DFT results

[r²SCAN+rVV10] Pt2PdRb2S4 in No. 69: hull distance = 5 meV/atom, E_coh = 4.25 eV/atom, crystallographic density D_x = 6.02 g cm⁻³, formation energy with SOC = -0.829 eV/atom
[r²SCAN] Tc2La5O12 in No. 12: mean-field critical temperature = 594 K, width of the magnon spectrum = 176 meV
[PET-MAD-S 1.6 (machine-learned potential)] NiAs-type molybdenum mononitride, +3.6% shear strain between [11-20] and [1-100]: strain energy = 4.698 meV/atom, shear stress = 4.294 GPa
[HSE06] RuVNb in No. 107: wavenumber of the lowest-lying optical phonon at the Brillouin zone centre (negative if imaginary) = 165.2 cm^-1
[MS0] ZnCd4SeTe4 in No. 8, (010) facet, 6.7 Å film: calculated E_g = 1.8 eV
[GW (G0W0@r²SCAN)] Pb2(SO4)F2 in C2/c: calculated E_g = 6.2 eV
[r²SCAN] AgBaB3S6 in No. 9: shear modulus of elasticity = 9.7 GPa, elastic modulus (E) = 25.8 GPa, ν = 0.34, crystallographic density D_x = 3.11 g cm⁻³, K = 20.9 GPa, universal anisotropy index A^U = 3.6
[r²SCAN + SOC] RhBiTeO6 in No. 163, mobile electrons (remark: The undoped crystal's own electrons and holes change the coefficient by 10 μV/K or more up to 10¹⁸ per cm³ at 900 K, and the second set's often at heavier doping and lower temperature too. Those values hang on the gap, and on giving electrons and holes the same relaxation time. r2SCAN usually makes a gap too narrow. HSE06 gives these bands a gap of 2.36 eV): thermoelectric power (TEP) at 600 K with doping of 1e+18 per cubic centimetre = -674 uV/K, thermoelectric power (TEP) at 600 K with doping of 1e+19 per cubic centimetre = -476 uV/K, thermoelectric power (TEP) at 600 K with doping of 1e+20 per cubic centimetre = -282 uV/K, thermoelectric power (TEP) at 600 K with doping of 1e+21 per cubic centimetre = -107 uV/K
[r²SCAN] InNb3Ta2 in No. 123: real part of the dielectric constant at a wavelength of 633 nm = -2.7, imaginary permittivity ε″ at 633 nm = 25
[r²SCAN] Au6CaSr2 in No. 191: ⟨q_Bader⟩(Sr) = 1.46 e, ⟨q_Bader⟩(Ca) = 1.49 e, ⟨q_Bader⟩(Au) = -0.73 e
[r²SCAN with HSE06 band edges] Ca4Ta2O9 in P21/c, Ti on Ta's site, site 4e at 0.33 0.51 0.16, in the growth that favours it most: formation energy in the +2 charge state with the Fermi level at the valence band maximum = -0.73 eV, formation energy in the +1 charge state with the Fermi level at the valence band maximum = 0.19 eV, formation energy in the 0 charge state with the Fermi level at the valence band maximum = 1.60 eV, formation energy in the -1 charge state with the Fermi level at the valence band maximum = 2.77 eV, formation energy in the -2 charge state with the Fermi level at the valence band maximum = 8.08 eV
[r²SCAN] Fe17Ho2C3 in No. 166: second-order elastic constant C11 = 256 GPa, second-order elastic constant C12 = 95.0 GPa, second-order elastic constant C13 = 97.4 GPa, second-order elastic constant C33 = 309 GPa, second-order elastic constant C44 = 77.8 GPa, second-order elastic constant C14 = -0.6 GPa
[r²SCAN+rVV10] amorphous In56Zn20Mg19Ga5 oxide (remark: a learned potential made the glass): mass density ρ_m = 6.05 g cm⁻³
[r²SCAN] samarium oxyfluoride (SmOF) in No. 166, at 600 K: wavenumber below which vibrational modes carry 50% of the heat current = 69 cm^-1, wavenumber below which vibrational modes carry 90% of the heat current = 191 cm^-1
[r²SCAN+rVV10] C8H10 in P21/c: avg. Bader vol. (C) = 10.6 Å3, avg. Bader vol. (H) = 6.6 Å3
[r²SCAN shifted to the HSE06 gap] CsRbSb2O4 in C2: index of refraction for b-polarized light (589 nm) = 1.84, n(589 nm) nearly ⊥ bc = 1.91, n (λ = 589 nm, E at 6° to c) = 2.01